Calculated properties

We ran PBE on MgGeN2 (magnesium germanium nitride) in P3m1, trigonal and found that its unit cell volume (Z = 1) is 49.24 Å³.
We ran r²SCAN on BaMnSn2 in I4/mmm, tetragonal and found that its unit cell volume (Z = 4) is 504.0 Å³.
When In3Sn in Cm, monoclinic is calculated with PBEsol, the unit cell volume is 230.4 Å³ and the number of formula units Z is 2.
We ran r²SCAN on TlAl2AsO6 in P312, trigonal and found that its unit cell volume is 138.8 Å³ and its number of formula units Z is 1.
When MgPtI6 in R-3, rhombohedral is calculated with optB86b-vdW, the unit cell volume (hexagonal axes, Z = 3) is 800.2 Å³ and the volume per atom is 33.34 Å³.
When Nb3GaGe in Pmc21 is calculated with r²SCAN, the unit cell volume is 167.1 Å³ and the number of formula units Z is 2.
When TaGeH in P-6m2, hexagonal is calculated with r²SCAN, the unit cell volume is 36.60 Å³ and the number of formula units Z is 1.
We ran r²SCAN on Rb2MgCdF6 in Fm-3m, cubic and found that its unit cell volume is 603.1 Å³ and its number of formula units Z is 4.